Calculated properties

crystal & symmetry & case & functional & remark & result \\
\hline
Gd2W2O9 & P21/c & - & r2SCAN & - & vibrational contribution to the free energy at 50 K 68 meV/atom; vibrational contribution to the free energy at 100 K 66 meV/atom; vibrational contribution to the free energy at 200 K 56 meV/atom; vibrational contribution to the free energy at 298 K 38 meV/atom; vibrational contribution to the free energy at 600 K -51 meV/atom; vibrational contribution to the free energy at 1000 K -225 meV/atom \\
FeGeF6 & R-3 & - & PBEsol & - & lowest ω$_{opt}$(Γ) (< 0 if imaginary) 103.6 cm^-1 \\
Pd$_{3}$S$_{2}$ & R32, no. 155 & - & PET-MAD-S 1.6 (machine-learned potential) & - & E$_{form}$ -0.2 eV atom⁻¹ \\
calcium ferrite-type strontium indate & - & vacancy on the In sublattice, 4c site (0.07, 0.25, 0.39), most favorable growth conditions for this defect & r²SCAN with HSE06 band edges & further charges may be stable & formation energy for E$_{F}$ in the middle of the band gap 4.00 eV \\
ScNiRhSi$_{3}$ & I4/mmm, no. 139 & - & r2SCAN & - & interband contribution to ε$_{2}$ at 3 eV 14; interband contribution to ε$_{2}$ at 5 eV 11 \\
Fd$\bar{3}$m MgAl$_{2}$O$_{4}$(100) grown on I$\bar{4}$2m Ag$_{2}$ZnSnS$_{4}$(001) & - & - & r²SCAN+rVV10 & - & shortest nearest-neighbour distance across the interface 2.18 Å \\
aluminum monoselenide & P$\bar{6}$m2, no. 187 & evaluated at temperature T = 300 K & r²SCAN+rVV10 & - & 3rd-order/2nd-order force ratio in percent for thermal displacements with classical statistics 16; percentage contribution of four-phonon processes to the scattering of heat-carrying phonons 10; percent of lattice heat conduction due to interband phonon tunneling 0.00 \\
PdGe$_{2}$ & I4/mcm, no. 140 & - & r2SCAN & - & bulk modulus B$_{0}$ 115 GPa \\
CuCoPdS$_{4}$ & Imma, no. 74 & - & r2SCAN & - & average Cu Bader charge 0.60 e; average Co Bader charge 0.83 e; average Pd Bader charge 0.59 e; average S Bader charge -0.51 e \\
α-tantalum oxyphosphate & - & - & r2SCAN & - & spin-orbit-corrected cohesive energy E$_{coh}$ 6.38 eV atom⁻¹ \\
non-crystalline HfO$_{2}$–La$_{2}$O$_{3}$–Al$_{2}$O$_{3}$–TiO$_{2}$ (65.5 mol% HfO$_{2}$, 14.5 mol% La$_{2}$O$_{3}$, 6.7 mol% Al$_{2}$O$_{3}$, 13.3 mol% TiO$_{2}$) & - & - & r²SCAN+rVV10 & a learned potential made the glass; this method failed its lab check; its conductivities tend to be low & Allen-Feldman thermal conductivity at 100 K 0.393 W/m·K; Allen-Feldman thermal conductivity at 150 K 0.541 W/m·K; Allen-Feldman thermal conductivity at 200 K 0.652 W/m·K; Allen-Feldman thermal conductivity at 250 K 0.733 W/m·K; Allen-Feldman thermal conductivity at 400 K 0.863 W/m·K; Allen-Feldman thermal conductivity at 500 K 0.903 W/m·K \\
BiInSn2S5 & Cmc21 & - & HSE06 & - & clamped-ion dielectric permittivity ε(∞) 10.3; optical refractive index 3.21; linear birefringence 0.337; reflectance in the transparent region below the gap 0.275; clamped-ion polarisability 40.4 Å³ per formula unit \\
non-crystalline SiO$_{2}$–Na$_{2}$O–Al$_{2}$O$_{3}$ (58.2 mol% SiO$_{2}$, 22.7 mol% Na$_{2}$O, 19.1 mol% Al$_{2}$O$_{3}$) & - & - & r²SCAN+rVV10 & a learned potential made the glass & minimum thermal conductivity at room temperature (Cahill-Pohl model) 0.95 W/m·K; Cahill–Pohl κ$_{min}$ in the high-temperature limit 1.1 W/m·K; longitudinal elastic wave speed 5.10 km s⁻¹; v$_{T}$ 2.99 km s⁻¹ \\
Si$_{2}$S$_{3}$O & C2, no. 5 & (010) biaxial strain, ε = +2% & r2SCAN & - & ΔE vs. the undeformed cell 4.592 meV/atom; direction-averaged in-plane stress σ$_{ip}$ (positive for tension) 1.735 GPa \\
Ca$_{3}$Sc$_{4}$O$_{8}$ & Cmcm, no. 63 & - & r2SCAN & - & theoretical energy band gap 0.0 eV \\
RuAl(110)/MgF$_{2}$(100) & - & - & r²SCAN+rVV10 & this method failed a lab check: a work of adhesion's change between two substrates & separation work 0.35 J/m^2; work of adhesion (capped at twice the metal surface energy) 0.35 J/m^2; contact angle 151 ° \\